Computed values

Task: estimate the DFT-r2SCAN result for hilgardite (Ca<sub>2</sub>B<sub>5</sub>O<sub>9</sub>Cl·H<sub>2</sub>O) (#9).
Answer: m<sub>e</sub>* 0.57 m0

Task: estimate the HSE06 + spin-orbit coupling result for tetragonal SnZnCuAgTe<sub>4</sub> (#82).
Answer: m<sub>e</sub>* 0.17 m0

Q: What does rVV10 give for monoclinic C<sub>6</sub>H<sub>6</sub>O<sub>4</sub> (#4)?
A: The m<sub>e</sub>* is 2.42 m0.

Task: estimate the r²SCAN+rVV10 result for tetragonal In<sub>3</sub>AgTe<sub>4</sub> (#115).
Answer: m<sub>e</sub>* 0.22 m0

Task: estimate the MVS result for monoclinic HgAu<sub>2</sub>SiS<sub>3</sub>Se (#8) (remark: doubtful).
Answer: m<sub>e</sub>* 0.43 m0

Task: estimate the r²SCAN+rVV10 result for monoclinic AuK<sub>4</sub>Br<sub>2</sub>Cl (#10).
Answer: m<sub>e</sub>* 0.69 m0

Q: What does HSE06+D3 give for monoclinic C<sub>3</sub>H<sub>9</sub>ClSi (#11)?
A: The m<sub>e</sub>* is 0.55 m0.

Task: estimate the r²SCAN+U result for trigonal FeTlF<sub>6</sub> (#163).
Answer: m<sub>e</sub>* 0.79 m0

Q: What does r²SCAN+rVV10 give for monoclinic ScBi<sub>2</sub>Na<sub>3</sub>Te<sub>6</sub> (#12)?
A: The m<sub>e</sub>* is 0.82 m0.

Q: What does DFT (LDA) give for Li2TlGaSe4 (I-4)?
A: The m<sub>e</sub>* is 0.21 m0.

Task: estimate the r²SCAN+rVV10 result for trigonal ZrNaKCl<sub>6</sub> (#163).
Answer: m<sub>e</sub>* 16.00 m0

Task: estimate the r²SCAN+rVV10 result for triclinic C<sub>9</sub>H<sub>9</sub>Cl<sub>3</sub> (#2).
Answer: m<sub>e</sub>* 2.60 m0

Q: What does LAK give for ScAl5N6 (P3m1)?
A: The m<sub>e</sub>* is 1.01 m0.

Q: What does DFT-r2SCAN give for monoclinic PuCsF<sub>3</sub> (#12)?
A: The m<sub>e</sub>* is 37.00 m0.

Q: What does DFT-HSE06 give for monoclinic Au<sub>2</sub>AgCsSe<sub>2</sub> (#12) (-1.6% isotropic strain within the (001) plane) (remark: doubtful)?
A: The m<sub>e</sub>* is 0.38 m0.

Task: estimate the DFT-r2SCAN result for orthorhombic RhCdKF<sub>6</sub> (#74).
Answer: m<sub>e</sub>* 2.10 m0